Compound, Symmetry, Functional, Remark, E_form [eV per atom]
KBiW2O8, C2/c, r2SCAN meta-GGA, -, -2.19
PdSeBr2, P-1, r2SCAN+rVV10, -, -0.34
BaAg2ZnPb, Imm2, DFT (PBEsol), -, -0.22
Mg3Zn3GeO8, C2/m, DFT-LDA, doubtful: it includes the strain energy of another functional's geometry, -2.34